Computed values

NaMgSb (P4/nmm, No. 129) | r²SCAN+rVV10 | ρ 3.46 g/cm^3 | decomposition energy (negative if stable) -122 meV per atom | atomisation energy per atom 2.56 eV/atom
Zr3RuOs2 (P-3m1) | r²SCAN | ρ 11.97 g/cm^3 | decomposition energy (negative if stable) -1 meV per atom | atomisation energy per atom 7.23 eV/atom | DOS(E$_{F}$) 0.20 per eV per atom
Cu$_{2}$ZnPbTe$_{4}$ (I$\bar{4}$2m, No. 121) | r²SCAN | ρ 6.404 g/cm^3 | mean nearest-neighbor separation 2.631 angstrom | a-axis lattice constant 6.194 angstrom | cell parameter along the c axis 12.30 angstrom | mean Pb-site bond distance (CN = 4) 2.927 angstrom
amorphous Zn$_{21}$Sn$_{19.4}$O$_{59.7}$ | r²SCAN+rVV10 (remark: a learned potential made the glass) | mass density 6.224 g/cm^3 | E-modulus 119.125 GPa | avg. CN of cations 5.116 | average distance between bonded atoms 2.038 angstrom | E$_{form}$ -1.687 eV/atom
glassy SiO2-TiO2 (molar ratio 94:6) | a learned potential | mass density 2.211 g/cm^3 | number of atoms per unit volume 65.199 atoms/nm³ | cation coordination number (average) 4.006
Ge$_{5}$RuO$_{12}$ (Cmmm, No. 65) | r²SCAN | ρ 6.34 g/cm^3 | decomposition energy (negative if stable) 13 meV per atom | atomisation energy per atom 5.02 eV/atom
YAuSi (P6$_{3}$/mmc, No. 194) | r²SCAN | ρ 8.40 g/cm^3 | decomposition energy (negative if stable) -29 meV per atom | atomisation energy per atom 4.99 eV/atom | DOS(E$_{F}$) 0.44 per eV per atom
SrMoO$_{3}$ (Ibam, No. 72) | r²SCAN+U | ρ 5.98 g/cm^3 [experimental value: SrMoO3 (perovskite, Pm-3m): density = 6.12 g/cm³ (from unit-cell volume)]
NaGaS2 (I4/mcm) | r²SCAN | ρ 2.977 g/cm^3 | mean nearest-neighbor separation 2.433 angstrom | a-axis lattice constant 7.508 angstrom | cell parameter along the c axis 6.207 angstrom | mean nearest-neighbour (NN) distance of sodium for a coordination number of 6 2.914 angstrom
TiVC$_{2}$ (P$\bar{6}$m2, No. 187) | PBEsol | ρ 4.647 g/cm^3 | mean nearest-neighbor separation 2.021 angstrom | a-axis lattice constant 3.501 angstrom | cell parameter along the c axis 4.135 angstrom | mean V-site bond distance (CN = 4) 2.033 angstrom
LaVO$_{3}$ (Pnma, No. 62) | r²SCAN+U | ρ 6.51 g/cm^3 | decomposition energy (negative if stable) -61 meV per atom
W5Sb4 (I4/m) | r²SCAN | ρ 13 g/cm^3
Ta$_{5}$As$_{4}$ (I4/m, No. 87) | r²SCAN+rVV10 | ρ 12.13 g/cm^3 | decomposition energy (negative if stable) 0 meV per atom | atomisation energy per atom 6.60 eV/atom | DOS(E$_{F}$) 0.29 per eV per atom
Ta$_{6}$Co$_{6}$Si (R$\bar{3}$m, No. 166) | r²SCAN | ρ 13.12 g/cm^3 | decomposition energy (negative if stable) 171 meV per atom | atomisation energy per atom 6.36 eV/atom | DOS(E$_{F}$) 0.32 per eV per atom
Co$_{5}$GaB$_{2}$ (I4/mcm, No. 140) | r²SCAN | ρ 8.34 g/cm^3 | decomposition energy (negative if stable) 73 meV per atom | atomisation energy per atom 4.97 eV/atom | DOS(E$_{F}$) 0.52 per eV per atom
amorphous AsSe (atomic ratio As:Se = 44:56) | r²SCAN+rVV10 (remark: a learned potential made the glass) | mass density 4.422 g/cm^3 | E-modulus 15.493 GPa | mean coordination number ⟨r⟩ 2.440 | average distance between bonded atoms 2.431 angstrom | E$_{form}$ -0.034 eV/atom
Hf9W4S (P63/mmc) | r²SCAN | ρ 14.13 g/cm^3 | decomposition energy (negative if stable) 14 meV per atom | atomisation energy per atom 6.88 eV/atom | DOS(E$_{F}$) 0.74 per eV per atom
ordered MgGeAs$_{1.5}$P$_{0.5}$ (C2, No. 5) | r²SCAN+rVV10 | ρ 3.93 g/cm^3 | decomposition energy (negative if stable) 17 meV per atom | atomisation energy per atom 3.42 eV/atom
ScAsS (P4/nmm, No. 129) | r²SCAN+rVV10 | ρ 4.67 g/cm^3 | decomposition energy (negative if stable) 31 meV per atom | atomisation energy per atom 5.01 eV/atom | DOS(E$_{F}$) 0.08 per eV per atom
amorphous CoSiB (atomic ratio Co:Si:B = 75:15:10) | r²SCAN (remark: a learned potential made the glass; some cells are partly ordered) | mass density 7.92 g/cm^3
Tl$_{3}$BO$_{3}$ (P6$_{3}$/m, No. 176) | r²SCAN+rVV10 | ρ 8.26 g/cm^3 | decomposition energy (negative if stable) -38 meV per atom | atomisation energy per atom 4.59 eV/atom
LiMgIrH$_{6}$ (F$\bar{4}$3m, No. 216) | r²SCAN | ρ 5.30 g/cm^3 | decomposition energy (negative if stable) -31 meV per atom | atomisation energy per atom 3.20 eV/atom
TiBi (P6$_{3}$/mmc, No. 194) | r²SCAN | ρ 8.89 g/cm^3
Na2LiSn3N3 (P31m) | r²SCAN+rVV10 | ρ 4.96 g/cm^3 | decomposition energy (negative if stable) 24 meV per atom | atomisation energy per atom 3.43 eV/atom
SrAc$_{2}$O$_{4}$ (I$\bar{4}$2d, No. 122) | r²SCAN | ρ 8.61 g/cm^3 | decomposition energy (negative if stable) 75 meV per atom | atomisation energy per atom 6.23 eV/atom
gamma-Sr$_{2}$GeSe$_{4}$ | r²SCAN | ρ 4.54 g/cm^3 | decomposition energy (negative if stable) -16 meV per atom | atomisation energy per atom 4.02 eV/atom [experimental value: density = 4.66 g/cm³ (orthorhombic, calculated from lattice parameters)]
Y$_{3}$Fe$_{2}$Al$_{4}$ (P$\bar{1}$, No. 2) | r²SCAN | ρ 4.68 g/cm^3
amorphous GeAsSe (atomic ratio Ge:As:Se = 34:21:45) | r²SCAN+rVV10 (remark: a learned potential made the glass) | mass density 4.544 g/cm^3 | E-modulus 22.757 GPa | mean coordination number ⟨r⟩ 2.883 | average distance between bonded atoms 2.437 angstrom | E$_{form}$ -0.094 eV/atom
amorphous In$_{36.7}$Sn$_{2.8}$O$_{60.6}$ | r²SCAN+rVV10 (remark: a learned potential made the glass) | mass density 6.913 g/cm^3 | E-modulus 115.833 GPa | avg. CN of cations 5.677 | average distance between bonded atoms 2.161 angstrom | E$_{form}$ -1.783 eV/atom
Pd$_{8}$Si (I4/mmm, No. 139) | r²SCAN (remark: elastically unstable) | ρ 11.2 g/cm^3
Tl3In2P3S3 (Pmm2) | r²SCAN | ρ 5.586 g/cm^3 | mean nearest-neighbor separation 2.509 angstrom | a-axis lattice constant 4.167 angstrom | b 12.52 angstrom | cell parameter along the c axis 5.882 angstrom | mean nearest-neighbour (NN) distance of indium for a coordination number of 4 2.535 angstrom
KSc(SO$_{4}$)$_{2}$ (P$\bar{3}$m1, No. 164) | r²SCAN | ρ 2.55 g/cm^3 [experimental value: KSc(SO4)2 (monoclinic, KFe(SO4)2 type, C2/m): density = 2.58 g/cm³ (X-ray density)]